DFT results

Al1 Ge4 (space group No. 63) was studied in r2SCAN, where its total magnetic moment equals 0.00 μB per formula unit.
Mn2 O7 Sn2 (space group No. 227) was studied in PBE+U (remark: another spin order may be lower), where its total magnetic moment equals 8.00 μB per formula unit.
Within r2SCAN, Ca1 La2 Si2 Te2 (space group No. 166) is found to have a total magnetic moment of 0.00 μB per formula unit.
Cu3 Gd1 O7 Sr2 (space group No. 47) was studied in r2SCAN+U, where its total magnetic moment equals 0.00 μB per formula unit.
TbPtSn (space group P-62m) was studied in PBE (remark: 4f moments left out), where its total magnetic moment equals 0.00 μB per formula unit.
B1 Cr1 V1 (space group No. 63) was studied in r2SCAN, where its total magnetic moment equals 0.00 μB per formula unit.
Ba3 Hg3 Pd2 (space group No. 63) was studied in r2SCAN, where its total magnetic moment equals 0.00 μB per formula unit.
Within AM05, Al1 Cr1 O6 Y2 (space group No. 123) (remark: not the ground state) is found to have a total magnetic moment of 3.0 μB per formula unit.
Within PBE+U, Co1 Mn2 O5 (space group No. 38) (remark: another spin order may be lower) is found to have a total magnetic moment of 6.0 μB per formula unit.
Within r2SCAN, La1 Mg1 O4 Ti1 (space group No. 107) (remark: another spin order may be lower) is found to have a total magnetic moment of 1.00 μB per formula unit.
Within r2SCAN+U+rVV10, I3 W1 (space group No. 193) is found to have a total magnetic moment of 0.00 μB per formula unit.
ThUN2 (space group R-3m) was studied in PBE, where its total magnetic moment equals 0.00 μB per formula unit.